Computed values

When Cd4SSe2Te (space group I-42m) is calculated with PBEsol (remark: without LO-TO splitting), the ω_max(Γ) is 265 cm-1.
We ran PBEsol on fluorite calcium fluoride (+1% [110] uniaxial strain) and found that its static dielectric constant ε0 is 8. In experiments on unstrained CaF2 (Fm-3m), the static permittivity is 6.64 (303 K).
When La3Pd8Ga3 (space group C2/m) is calculated with r²SCAN, the 5d-projected electron count per La site in the occupied bands is 2.0, the band center ε_5d − EF of occupied La states is -2.77 eV, the 4f-projected electron count per La site in the occupied bands is 0.2, the band center ε_4f − EF of occupied La states is -2.28 eV, the 4d-projected electron count per Pd site in the occupied bands is 9.3 and the band center ε_4d − EF of occupied Pd states is -3.17 eV.
When Ca2P2Se6 (space group P21/c) is calculated with r²SCAN, the Ca root mean square displacement (1D RMSD) at 0 K is 0.060 Å, the P root mean square displacement (1D RMSD) at 0 K is 0.047 Å and the Se root mean square displacement (1D RMSD) at 0 K is 0.047 Å.
We ran r²SCAN on Cr2CoPt9 (space group P4/mmm) and found that its density of states at the Fermi level is 1.06 per eV per atom.
When conduction electrons in Ba2Y2O5 (space group P4/mmm) is calculated with HSE06+SOC, the S at carrier concentration 1e+18 cm⁻³ and T = 300 K is -453 μV/K, the S at carrier concentration 1e+19 cm⁻³ and T = 300 K is -259 μV/K, the S at carrier concentration 1e+20 cm⁻³ and T = 300 K is -96 μV/K and the S at carrier concentration 1e+21 cm⁻³ and T = 300 K is -27 μV/K.
When BaFeGe3 (space group I4mm) is calculated with r²SCAN, the largest on-site spin moment (sphere-integrated) is 2.50 μ_B.
We ran r2SCAN+rVV10 on BaAg2SiTe2Se2 (space group C2) and found that its elastic tensor component C44 is 19.2 GPa, its elastic tensor component C55 is 12.3 GPa, its elastic tensor component C66 is 7.9 GPa, its elastic tensor component C15 is -11.8 GPa, its elastic tensor component C25 is -3.8 GPa and its elastic tensor component C35 is -7.2 GPa.
We ran r²SCAN on Mo2Be3B2 (space group C2/m) and found that its shortest B–B distance is 1.79 Å, its first-neighbor distance r(Be–B) is 2.01 Å and its first-neighbor distance r(Mo–B) is 2.32 Å.
When Pt5TlAs (space group P4/mmm) is calculated with r2SCAN+SOC (remark: The undoped crystal's own electrons and holes change the coefficient by 10 μV/K or more up to 10²⁰ per cm³ at 300 K, up to 10²¹ at 600 K and up to 10²¹ at 900 K, and the second set's often at heavier doping and lower temperature too. Those values, of which some even have their sign reversed, hang on the overlap, and on giving electrons and holes the same relaxation time. r2SCAN can close a real gap. HSE06 gives these bands no gap), the σa/τ (undoped, 300 K) is 130 ×10¹⁸ per Ω m s, the σa/τ (undoped, 600 K) is 140 ×10¹⁸ per Ω m s, the σa/τ (undoped, 900 K) is 140 ×10¹⁸ per Ω m s, the c-axis electrical conductivity per relaxation time σ/τ of the undoped material at 300 K is 210 ×10¹⁸ per Ω m s, the c-axis electrical conductivity per relaxation time σ/τ of the undoped material at 600 K is 210 ×10¹⁸ per Ω m s and the c-axis electrical conductivity per relaxation time σ/τ of the undoped material at 900 K is 210 ×10¹⁸ per Ω m s.
When Ca3Bi2O (space group Cmcm) is calculated with r2SCAN+rVV10, the Ca 3d projected DOS at the Fermi level (states/eV per Ca atom) is 0.046, the Bi 6s projected DOS at the Fermi level (states/eV per Bi atom) is 0.015, the Bi 6p projected DOS at the Fermi level (states/eV per Bi atom) is 0.28 and the O 2p projected DOS at the Fermi level (states/eV per O atom) is 0.003.
We ran r²SCAN on ScCu6Ga6 (space group Immm) and found that its L* is 81, its color coordinate a* is 3, its b* coordinate in CIELAB colour space is -4 and its chroma C* is 5.
We ran r2SCAN+rVV10 on Sb2SeS2 (space group Pnma) and found that its E_form is -0.3 eV per atom.
When Ru4Ge3Si (space group R3) is calculated with r2SCAN with the gap of HSE06, with independent particles, the film k at 365 nm is 2.88 and the n_film(365 nm) is 3.24.
We ran HSE06 on Y2Ti2O5Se2 (space group I4/mmm) and found that its calculated energy band gap is 1.3 eV.
We ran r²SCAN on Ca6Ag2S (space group P21/c) and found that its mean Bader atomic volume of calcium is 20.0 Å3, its mean Bader atomic volume of silver is 65.0 Å3 and its mean Bader atomic volume of sulfur is 33.8 Å3.